Computed values

Sc2CoPd [P4/mmm] was studied in r2SCAN, where its C_abs/V of a small sphere in water (400–700 nm) equals 18 μm²/μm³ and its C_abs/V of a small sphere in water (700–1350 nm) equals 8.1 μm²/μm³.
Within r2SCAN, TaFe4Pt [F-43m] is found to have an Im(ε) at 633 nm of 27.
BC9N2 [Pm, no. 6] was studied in r2SCAN+rVV10, where its calculated Eg equals 0.00 eV.
Within r2SCAN with spin–orbit coupling, KO12P3Sn4 [R3c, no. 161] is found to have a SOC-induced valence-band spin splitting of 0.00 meV, a CB split-off energy of 0.054 eV, a conduction-band spin splitting Δc of 22 meV and a conduction-band spin-splitting coefficient α of 0.22 eV Å.
Within r2SCAN+rVV10, GaPS3Te [P1, no. 1] is found to have a distance between the nearest phosphorus and sulfur atoms of 2.05 Å, a distance between the nearest gallium and sulfur atoms of 2.30 Å and a distance between the nearest phosphorus and tellurium atoms of 2.45 Å.
Ce6Am4O19 [Cm] was studied in r2SCAN, where its V/N equals 13.9 Å³ per atom.
Within r2SCAN+SOC, chalcopyrite zinc tin antimonide (+1.5% biaxial strain in the (110) plane, other dimensions held) (remark: doubtful: so small a gap may close between the k-points) is found to have a calculated Eg of 0.02 eV. Experimentally, unstrained ZnSnSb2 (chalcopyrite, I-42d) has a band gap of 0.4 eV (298 K).
Ba4OCl6 [P63mc] was studied in r2SCAN+rVV10, where its u_rms of Ba along c at 298 K equals 0.129 Å, its root mean square atomic displacement (Ba, ⊥ c, 298 K) equals 0.117 Å, its u_rms of O along c at 298 K equals 0.125 Å, its root mean square atomic displacement (O, ⊥ c, 298 K) equals 0.111 Å, its u_rms of Cl along c at 298 K equals 0.152 Å and its root mean square atomic displacement (Cl, ⊥ c, 298 K) equals 0.139 Å.
Within r2SCAN+U, MgMnO3 [Pnma, no. 62] is found to have a √⟨u_a²⟩ of O at 298 K of 0.069 Å, a root-mean-square displacement of oxygen atoms along b at 298 K of 0.074 Å and a u_rms of O along c at 298 K of 0.068 Å.
CuHg2InS4 [Pmn2_1, no. 31] was studied in GW (G₀W₀@HSE06), where its quasiparticle residue at the top of the valence band equals 0.72 and its quasiparticle residue at the bottom of the conduction band equals 0.77.
C4H7N5O [P-1, no. 2] was studied in r2SCAN+rVV10 shifted to the HSE06 gap, where its zero-frequency electronic refractive index equals 1.74, its ion-clamped dielectric constant equals 3.03, its index of refraction at 589 nm equals 1.78, its static electronic birefringence equals 0.439, its optical birefringence at 589 nm equals 0.484 and its Vd equals 26.
Within r2SCAN with HSE06 band edges, a N dopant on an O site (N_O) in Ta2O5 (ditantalum pentoxide) [Cm, no. 8] (site 2a at 0.32 0 0.16) (remark: further charges may be stable) is found to have an emission FWHM at 300 K for electron capture in charge state 0 of 0.67 eV.
IrNi3V4 [R-3m, no. 166] (at 4.5 GPa) was studied in PBEsol, where its V/N equals 12.0 Å³ per atom.
Within HSE06, Ba3O6RhSc [R-3c, no. 167] is found to have an ion-clamped dielectric constant of 4.45, a real part of the refractive index of 2.11, a birefringence Δn of 0.144, a reflectance R (hν < Eg) of 0.127 and an electronic polarizability αe of 21.6 Å³ per formula unit.
A N dopant on a Se site (N_Se) in As4HgIn4Se [R3m, no. 160] (in the growth that favours it most) was studied in r2SCAN+rVV10 with HSE06 band edges, where its formation energy at the VBM for charge state +1 equals 4.32 eV, its formation energy at the VBM for charge state 0 equals 3.59 eV and its formation energy at the VBM for charge state -1 equals 3.62 eV.
PtS3Te4Y8 [R-3m, no. 166] was studied in HSE06, where its calculated E_gap with SO coupling equals 0.00 eV.
Within r2SCAN, Co3Cr [Pmmn, no. 59] (remark: doubtful) is found to have an enthalpy of formation of 0.13 eV per atom.
InLaMo2O8 [P-3m1, no. 164] was studied in r2SCAN+U, where its principal EFG component Vzz at the La site equals -12.8 ×10²¹ V/m², its La-site field-gradient asymmetry parameter equals 0.00, its unsigned quadrupole coupling constant (QCC) of La equals 63.6 MHz, its highest nuclear quadrupole resonance frequency of lanthanum equals 13.6 MHz, its principal EFG component Vzz at the In site equals -4.49 ×10²¹ V/m² and its In-site field-gradient asymmetry parameter equals 0.00.
Se4Sn3Sr [Pm, no. 6] was studied in r2SCAN+rVV10 and r2SCAN (remark: signs depend on the cell's orientation), where its piezoelectric matrix element d11 (strain-charge form) equals -6.5 pC/N, its piezoelectric matrix element d12 (strain-charge form) equals 3.3 pC/N, its piezoelectric matrix element d13 (strain-charge form) equals 6.6 pC/N, its piezoelectric matrix element d15 (strain-charge form) equals -31.2 pC/N, its piezoelectric matrix element d24 (strain-charge form) equals -34.4 pC/N and its piezoelectric matrix element d26 (strain-charge form) equals -2.9 pC/N.
NaAlSiO4 [Pca21] was studied in r2SCAN, where its enthalpy of formation equals -2.98 eV per atom. In experiments on NaAlSiO4 (nepheline, P63), the formation enthalpy is -2095.1 kJ/mol, or -3.102 eV/atom (298 K).
Within r2SCAN+rVV10, CsLiPm2S4 [Cmcm] is found to have an electron effective mass mn* (density of states) of 0.71 m_0, an effective density of states in the conduction band at 300 K of 1.5e+19 cm⁻³, an energy separation to the next conduction band of 0.03 eV, a mh* of 1.6 m_0, a m*_DOS,h of 3.2 m_0 and an effective valence band density of states (300 K) of 1.5e+20 cm⁻³.
Within r2SCAN, the (111) surface of L12 MnZn3 [Pm-3m] (ending in MnZn3 over MnZn3) is found to have a shift of the outer Mn atoms toward the vacuum, relative to the slab midplane of 0.02 Å and a shift of the outer Zn atoms toward the vacuum, relative to the slab midplane of 0.13 Å.
AsSeY [P4/nmm, no. 129] was studied in r2SCAN, where its position of the reflectivity dip equals 460 nm and its reflectance at the dip equals 21 %.
Within r2SCAN, Ti2Ni2Ga [Immm] is found to have a L* value of 78, a color coordinate a* of 1, a b* coordinate in CIELAB colour space of 0.00 and a C* value in CIELAB color space of 1.